* monoclinic Cl3O9P5 (Cm): r2SCAN+D4 ΔEf -1.74 eV atom⁻¹